Simulation summary

Negative charge carriers (e⁻) in CaZnSn (P6_3/mmc, No. 194) was studied in HSE06+SOC, where its thermoelectric power at 300 K and a carrier density of 1e+18 cm⁻³ equals -34 μV/K, its thermoelectric power at 300 K and a carrier density of 1e+19 cm⁻³ equals -34 μV/K, its thermoelectric power at 300 K and a carrier density of 1e+20 cm⁻³ equals -38 μV/K and its thermoelectric power at 300 K and a carrier density of 1e+21 cm⁻³ equals -43 μV/K.
As measured, CdSe (P63mc) has a band gap of 1.7 eV (bulk). cadmium selenide (P3_221, No. 154) was studied in G0W0 with spin-orbit coupling, where its calculated E_gap equals 1.31 eV.
An Al_Be center in chalcopyrite beryllium silicon nitride (I-42d, No. 122) was studied in r2SCAN with HSE06 band edges, where its (+/0) charge transition level above the VBM equals 4.80 eV and its (+/0) charge transition level below the CBM equals 0.07 eV.
Within HSE06 hybrid DFT, a V_N^{0} center in Ti4InBiN2 (P-6m2, No. 187) (32-atom supercell, referenced to the pure elements) (remark: doubtful: it includes the strain energy of another functional's geometry) is found to have a formation energy of 4.39 eV.
CrZn8 (I4/mmm, No. 139) was studied in r2SCAN meta-GGA, where its spontaneous magnetization equals 0.33 T and its spin polarisation at the Fermi level equals -2 %.
Within HSE06 hybrid DFT, NbMo2 (Cmmm, No. 65) is found to have a calculated E_gap of 0.00 eV.
SrSnTe2 (P4/mmm, No. 123) was studied in r2SCAN+rVV10, where its hull distance equals 32 meV atom⁻¹, its E_coh equals 3.73 eV/atom, its mass density equals 5.54 g cm⁻³ and its ΔHf (incl. SOC) equals -1.119 eV/atom.
Sc3MgN (P2_1/m, No. 11) was studied in r2SCAN meta-GGA, where its shear modulus μ equals 43.3 GPa, its elastic modulus equals 108 GPa, its Poisson's ratio σ equals 0.25, its mass density equals 3.00 g cm⁻³, its K equals 71.7 GPa and its universal elastic anisotropy (AU) equals 2.2.
a Sc3AlO6(11-20) slab (R-3, No. 148) (outermost layer a half layer of Sc, subsurface O) was studied in r2SCAN meta-GGA, where its occupied surface-state energy referenced to the valence band top equals 0.13 eV, its unoccupied surface-state depth (Ec − Ess) equals 1.72 eV and its isotropic part of the surface stress tensor (positive for tension) equals 0.0 N/m.
Holes in Sr5Si2N6 (C2/c) was studied in HSE06+SOC, where its (PF/τ)_max (300 K) equals 6.2 ×10¹⁰ W/(m K² s).
a K2NiO2(001) slab (I4/mmm, No. 139) (outermost layer K, subsurface O, from the bulk band edges) was studied in r2SCAN+U, where its conduction band minimum below the vacuum level equals 1.11 eV.
In experiments on AgBi3S5 (C2/m), the formation enthalpy is -323.4 kJ/mol, or -0.3724 eV/atom (298 K, EMF). pavonite (AgBi3S5) was studied in r2SCAN+rVV10, where its heat of formation equals -0.40 eV/atom.